Crystal & Symmetry & Method & Remark & Result \\
\hline
NiO8S2Sr & R-3 & r²SCAN+U shifted to the HSE06 gap & - & ordinary index no at 589 nm (E ⊥ c) 1.72; real part of the refractive index for E ∥ c at 589 nm 1.70 \\
P63/mmc WSe2(0001) on I-42d ZnCN2(110) & - & r²SCAN+rVV10 & - & work of separation 0.30 J/m^2; shortest nearest-neighbour distance across the interface 3.15 Å; dipole potential step across the interface -0.05 eV \\
C11H9FN2O2 & P-1 & r²SCAN+rVV10 & - & stiffness coefficient c11 23.9 GPa; stiffness coefficient c12 10.6 GPa; stiffness coefficient c13 13.4 GPa; stiffness coefficient c22 34.9 GPa; stiffness coefficient c23 10.4 GPa; stiffness coefficient c33 20.7 GPa \\
MgRu6P4 (magnesium ruthenium phosphide) & P-6m2 & r2SCAN & metallic, and in good metals electrons carry most of the heat & electronic thermal conductivity κe at room temperature estimated using the Wiedemann-Franz law 17 W/m-K; Pugh's ratio B/G 2.47; longitudinal elastic wave velocity (vl) 6.72 km s⁻¹; transverse elastic wave velocity vt 3.45 km s⁻¹; average sound velocity 3.86 km s⁻¹; Debye temperature (ΘD) 482 K; minimum lattice contribution to the thermal conductivity 1.3 W/m-K \\
Na2ThPuN4 (sodium thorium plutonium nitride) & P2/m & r2SCAN & - & energy above hull (E_hull) 65 meV/atom; E_coh 4.80 eV/atom; mass density 7.71 g/cm3; formation enthalpy with spin-orbit coupling -1.039 eV/atom \\
ScMn6Sn4Ge2 (scandium manganese tin germanide) & P6/mmm & r2SCAN & - & bulk elastic modulus 72 GPa \\
P21/c SrBiO3(10-1) on C2/m BaBiO3(10-1) & - & r²SCAN+rVV10 & - & work of separation 1.73 J/m^2; shortest nearest-neighbour distance across the interface 2.11 Å; dipole potential step across the interface -0.50 eV \\
intermetallic Pt7Bi & Fm-3m & r2SCAN & - & interband imaginary permittivity ε″ at 0.5 eV 158; interband imaginary permittivity ε″ at 0.75 eV 116; interband imaginary permittivity ε″ at 1 eV 62; interband imaginary permittivity ε″ at 1.25 eV 41; interband imaginary permittivity ε″ at 1.5 eV 29; interband imaginary permittivity ε″ at 2 eV 23 \\